DFT results

At the r²SCAN level, TaMoFe4 (space group F-43m) shows a mean Bader basin volume (Ta) of 14.7 Å³, a mean Bader basin volume (Mo) of 16.3 Å³ and a mean Bader basin volume (Fe) of 12.1 Å³.
According to r2SCAN+rVV10, SrBe4SnO7 (space group P6_3mc) has a magnetic moment of 0.00 μB per atom.
According to r2SCAN+rVV10, CsAgUS3 (space group Cmcm) has a site moments (U) of 1.94 μB.
According to r2SCAN0, antifluorite Li2Te (space group Fm-3m) has a lattice constant a of 6.494 Å. As measured, it has a = 6.5 Å (fluorite, X-ray diffraction).
At the HSE06+D3 level, C7H8O2Te (space group P-1) (under uniaxial strain of +1.5% in the [010] direction) shows a lattice constant a of 7.881 Å, a lattice constant b of 8.150 Å, a lattice constant c of 8.089 Å, a density of 2.088 g/cm³, a mean distance to the nearest neighbour of 1.201 Å and a shortest distance from O to its first shell of neighbours of 1.236 Å.
According to r2SCAN+rVV10, a vertical ZrSeS/SnSe2 heterostructure of monolayers has a binding energy of 13.0 meV/Å², a spacing of 3.38 Å and an interface dipole of 0.0485 eV.
According to r²SCAN, BaPd3Ag2 (space group P6/mmm) has a plasma energy of 3.7 eV, a root mean square Fermi speed of 0.58 ×10⁶ m/s, a states of both spins at Fermi level of 0.32 per eV per atom, an electron phonon coupling lambda of 0.21, a transport electron phonon coupling of 0.19 and a phonon energy below which half of the transport coupling lies of 7.8 meV.
According to HSE, K(H2)(SH) (space group Pmc2_1) has a calculated band gap of 4.70 eV.
According to GGA-PBEsol, Rh6FeIr (space group P-3m1) has a formation energy of -0.01 eV per atom.
At the PET-OMAD-S (machine-learned potential) level, Ti3Ge (space group Pm-3m) shows a lowest optical phonon at the zone centre (negative if imaginary) of 199.5 cm⁻¹.
According to r²SCAN, CaMg2In9 (space group P4/mmm) has a states at the Fermi level per eV per atom of its element (Ca 3d) of 0.40, a states at the Fermi level per eV per atom of its element (In 5s) of 0.12 and a states at the Fermi level per eV per atom of its element (In 5p) of 0.34.
According to r2SCAN+rVV10 with HSE06 band edges, GeH on MgAl2Se4 (remark: this method failed a lab check: barrier for holes) has a hole barrier from the lower sheet into the upper of -0.230 eV.
At the r2SCAN+rVV10 level, TeF4 (space group P2_12_12_1) shows an energy above hull of 24 meV/atom, a cohesive energy of 3.46 eV/atom, a density of 4.46 g/cm³ and a formation energy with spin-orbit coupling of -2.233 eV/atom. Experimentally, TeF4 (orthorhombic, P212121) has a density of 4.21 g/cm³ (single crystal, from lattice constants, X-ray diffraction).
At the r2SCAN+rVV10 level, LaAuBi (space group P6_3/mmc) shows a reflectance (450 nm) of 49 %, a reflectance (550 nm) of 52 %, a reflectance (633 nm) of 54 % and a reflectance (650 nm) of 53 %.
At the HSE level, a vacancy of O next to interstitial H in InGaZnO4 (space group P2/m) (an ordered alloy) (remark: v_O–H_i(+3) may not be converged) shows a metastable transition level above valence band (+3/+2) of 2.56 eV and a metastable transition level below conduction band (+3/+2) of 0.42 eV.
At the r²SCAN level, CoTe (space group P4/nmm) shows a largest atomic moment of 1.64 μB, a magnetisation of 0.00 T, a size of the spin polarisation at Fermi level of 0.00 % and a lead of parallel spins over the best other order of -22 meV per magnetic atom.
According to r2SCAN+rVV10, Y2CuSb4 (space group P-4m2) (remark: metallic, and in good metals electrons carry most of the heat) has a bulk over shear modulus of 1.94, a longitudinal sound speed of 4.27 km/s, a transverse sound speed of 2.36 km/s, a mean sound speed of 2.63 km/s, a Debye temperature of 268 K and a minimum lattice thermal conductivity of 0.59 W/(m K).
At the r2SCAN+rVV10 with HSE06 band edges level, monolayer ZrSe3 on VS2 (remark: this method failed a lab check: a barrier's change between two contacts, against spectra) shows an electron barrier of 0.964 eV and a hole barrier of 0.26 eV.
At the r2SCAN+rVV10 level, K3SbSe3 (space group P213) (at 300 K) shows a frequency below which heat is carried in 100 nm grains (50%) of 25 cm-1 and a frequency below which heat is carried in 100 nm grains (90%) of 65 cm-1.
At the r2SCAN+rVV10 with HSE06 band edges level, the mercury self-interstitial (Hg_i) in MgHgSe2 (space group P3m1) (remark: further charges may be stable) shows an emission width at 300 K (hole capture at charge 0) of 0.33 eV.
At the r²SCAN level, LaAgAuAl2 (space group I-4m2) shows a nearest neighbours (Al–Al) of 2.60 Å, a nearest neighbours (Ag–Al) of 2.61 Å, a nearest neighbours (Au–Al) of 2.61 Å and a nearest neighbours (La–Ag) of 3.45 Å.
At the r2SCAN+rVV10 level, the (20-1) surface of CdBe3S4 (space group P21) shows a surface energy of 0.69 J/m².
According to r2SCAN+U, Cs2NpBr4Cl2 (space group C2/m) has a field gradient Vzz (Cs) of -0.84 ×10²¹ V/m², a field gradient's asymmetry (Cs) of 0.22, a quadrupole coupling size (Cs) of 0.070 MHz, a highest NQR line (Cs) of 0.015 MHz, a field gradient Vzz (Br) of 11.1 ×10²¹ V/m² and a field gradient's asymmetry (Br) of 0.31.
At the r²SCAN level, Y3AgAl8 (space group R3m) shows a colour CIELAB (L*) of 83, a colour CIELAB (a*) of -1, a colour CIELAB (b*) of 3 and a colour CIELAB (C*) of 3.
At the r²SCAN level, antifluorite Li2S shows a highest polar longitudinal frequency of 469 cm-1.
According to r2SCAN+rVV10, Rb2HgCdBr6 (space group C2/m) has an electron effective mass of 0.37 electron masses.
According to r²SCAN, Hf3N (space group P6_322) has a plasma energy of 2.1 eV, a root mean square Fermi speed of 0.36 ×10⁶ m/s, a states of both spins at Fermi level of 0.22 per eV per atom, an electron phonon coupling lambda of 0.23, a transport electron phonon coupling of 0.28 and a phonon energy below which half of the transport coupling lies of 12 meV.
At the r2SCAN+rVV10 with HSE06 band edges level, the InAs (110) [F-43m]/ZnS (110) [F-43m] heterojunction shows a valence offset (film less substrate) of 1.41 eV and a conduction offset (film less substrate) of -1.70 eV.
According to r²SCAN, a statistically disordered mixed crystal of Ir0.746Pt0.254 (space group Fm-3m) has a formation energy of 0.05 eV per atom.
According to r²SCAN, Sc3GeTe2 (space group Fddd) has a calculated band gap of 0.00 eV.
At the r²SCAN level, a statistically disordered mixed crystal of MgSi(P0.6335As0.3665)2 (space group I-42d) shows a mean nearest neighbour distances (Mg–P) of 2.55 Å, a mean nearest neighbour distances (Mg–As) of 2.60 Å, a mean nearest neighbour distances (Si–P) of 2.26 Å and a mean nearest neighbour distances (Si–As) of 2.35 Å.
At the r²SCAN level, a MoMn2C(120) slab (space group Pnma) shows a work function of 3.82 eV.